| Formula | Symmetry | Case | Functional | Remark | Result |
|---|---|---|---|---|---|
| Sb3O2S2 | C2/m | - | r2SCAN+rVV10 | - | ⟨V<sub>Bader</sub>⟩(Sb) 21.1 Å^3; ⟨V<sub>Bader</sub>⟩(O) 12.7 Å^3; ⟨V<sub>Bader</sub>⟩(S) 26.9 Å^3 |
| Fe<sub>5</sub>Ga | Cmmm, No. 65 | (1 1 0)-oriented surface, outermost layer Fe, subsurface Fe, Fe, Fe and Fe | r2SCAN | - | electron work function 4.21 eV |
| Nb<sub>2</sub>V<sub>3</sub>Mn | R-3m, No. 166 | - | r2SCAN | - | Nb 4d PDOS per atom integrated over occupied states 4.3; occupied Nb 4d band centre relative to E<sub>F</sub> -1.94 eV; V 3d PDOS per atom integrated over occupied states 3.9; occupied V 3d band centre relative to E<sub>F</sub> -1.66 eV; Mn 3d PDOS per atom integrated over occupied states 5.9; occupied Mn 3d band centre relative to E<sub>F</sub> -1.89 eV |
| ordered Cd<sub>0.5</sub>Hg<sub>0.5</sub>Te | I-42d, No. 122 | - | PET-OMAD-S (machine-learned potential) | - | mean κ<sub>lat</sub> (T = 300 K) 1.100 W/m-K; in-plane (⊥ c) lattice thermal conductivity at 300 K 1.134 W/m-K; lattice thermal conductivity parallel to c (300 K) 1.031 W/m-K; average κ<sub>L</sub> at 300 K (isotopically pure) 1.102 W/m-K |
| Ca(OH)Cl | P6<sub>3</sub>mc, No. 186 | chlorine self-interstitial, at the chemical potential limit most favorable to the defect | r2SCAN with HSE06 band edges | - | midgap formation energy 1.73 eV |
| orthorhombic BeSiN<sub>2</sub> | Pna2<sub>1</sub>, No. 33 | nitrogen-on-silicon antisite | r2SCAN with HSE06 band edges | - | N<sub>unpaired</sub> (q = +1) 0.00; N<sub>unpaired</sub> (q = 0) 1; N<sub>unpaired</sub> (q = -1) 0.00; N<sub>unpaired</sub> (q = -2) 1; N<sub>unpaired</sub> (q = -3) 0.00 |
| MgAl<sub>2</sub>O<sub>4</sub>(100) (Fd-3m)/HfO<sub>2</sub>(001) (P4<sub>2</sub>/nmc) interface | - | - | r2SCAN+rVV10 | - | shortest distance across the interface 1.80 Å |
| a-Zn<sub>0.55</sub>Sn<sub>0.3</sub>Ga<sub>0.15</sub>O<sub>1.375</sub> | - | - | r2SCAN+rVV10 | a learned potential made the glass | minimum thermal conductivity at 300 K (Cahill-Pohl model) 0.96 W/m-K; Cahill-Pohl lower limit to the thermal conductivity at high T 1.1 W/m-K; longitudinal sound velocity 5.17 km/s; shear-wave velocity V<sub>S</sub> 2.61 km/s |
| YMg<sub>2</sub>Cr<sub>3</sub>S<sub>8</sub> | R-3m, No. 166 | T = 600 K | r2SCAN | - | κ<sub>L</sub>,a 5.3 W/m-K; lattice contribution to the b-axis thermal conductivity 5.3 W/m-K; c-axis lattice thermal conductivity 5.6 W/m-K |
| TcI<sub>4</sub> | P2/c, No. 13 | - | r2SCAN+rVV10 | - | ⟨V<sub>Bader</sub>⟩(Tc) 16.0 Å^3; ⟨V<sub>Bader</sub>⟩(I) 41.3 Å^3 |
| AlGaN<sub>2</sub>(0001)–Sn interface | - | - | r2SCAN with HSE06 band edges | this method failed its lab check | electron injection barrier 1.71 eV; hole injection barrier 2.47 eV |
| Sr<sub>2</sub>NiAgP<sub>2</sub> | P-6m2, No. 187 | - | r2SCAN | - | reflectance at a wavelength of 450 nm 33 %; reflectance at a wavelength of 550 nm 35 %; reflectance at a wavelength of 633 nm 30 %; reflectance at a wavelength of 650 nm 27 % |
| Li3Sr2HgSb4 | P-4m2 | - | r2SCAN+rVV10 | - | interband contribution to ε<sub>2</sub> at 3 eV 13; interband contribution to ε<sub>2</sub> at 5 eV 7.0 |
| Sc<sub>3</sub>GaO | Pm-3m, No. 221 | using the Sc<sub>3</sub>FeO cell parameters | r2SCAN | - | softest optical mode frequency at q = 0 (negative if unstable) 143.2 cm⁻¹ |
| Cu<sub>2</sub>InGaO<sub>4</sub> | P-3m1, No. 164 | T = 300 K | r2SCAN | - | median phonon group velocity (heat-carrying modes, minimum-κ direction) 2.0 km/s; median τ<sub>ph</sub> (heat carriers, lowest-κ direction) 18 ps |
| B-Nb2O5 | C2/c | - | r2SCAN | - | niobium electric field gradient (V<sub>zz</sub>) 6.03 ×10²¹ V/m²; Nb quadrupolar asymmetry parameter η<sub>Q</sub> 0.45; unsigned quadrupole coupling constant (QCC) of Nb 46.6 MHz; highest Nb NQR frequency 7.65 MHz |
| Sc<sub>5</sub>Ru<sub>4</sub>In | P4/mmm, No. 123 | (1 0 1)-oriented surface, 12.6-Å-thick slab | PBEsol | - | electron work function 3.73 eV |
| MgV<sub>2</sub>Te<sub>2</sub>O<sub>10</sub> | P-1, No. 2 | - | r2SCAN + SOC | - | valence-band spin splitting Δ<sub>v</sub> 0.00 meV; spin-splitting coefficient α<sub>VB</sub> 0.00 eV Å; CB spin splitting 0.00 meV; k-linear conduction-band spin-splitting coefficient 0.00 eV Å |
| ordered Ta<sub>0.5</sub>Nb<sub>0.5</sub>P | Imm2, No. 44 | - | r2SCAN | - | bulk modulus B 205 GPa |
| Ag<sub>2</sub>PbSiTe<sub>4</sub> | I-42m, No. 121 | using the Ag<sub>2</sub>CdSiTe<sub>4</sub> cell parameters | r2SCAN | without LO-TO splitting | highest-frequency Γ mode without LO–TO splitting 368 cm⁻¹ |
| Mg<sub>6</sub>ZrO<sub>8</sub> | Fm-3m, No. 225 | T = 300 K | r2SCAN | - | third-order anharmonic force in classically sampled thermal configurations as a percent of the harmonic force 14; four-phonon percentage of the total scattering rate of heat-carrying phonons 6; percentage contribution of tunneling to thermal conductivity 8 |
| Ag<sub>3</sub>CuS<sub>2</sub> | I4<sub>1</sub>/a, No. 88 | mobile holes (h⁺) | HSE06 + SOC | - | Seebeck coefficient (1e+18 cm⁻³ doping, 300 K) 712 μV K⁻¹; Seebeck coefficient (1e+19 cm⁻³ doping, 300 K) 514 μV K⁻¹; Seebeck coefficient (1e+20 cm⁻³ doping, 300 K) 315 μV K⁻¹; Seebeck coefficient (1e+21 cm⁻³ doping, 300 K) 118 μV K⁻¹ |
| Co4Ga3Sn | R-3m | - | AM05 | - | density of electronic states g(E) within roughly 0.2 eV on either side of the Fermi level 0.521 states/eV per atom; spin polarization around the Fermi energy 29.85 %; largest atomic spin magnetic moment 0.571 μB |
| PrNiRhAs2 | P4/nmm | - | r2SCAN | - | bulk modulus B 137 GPa |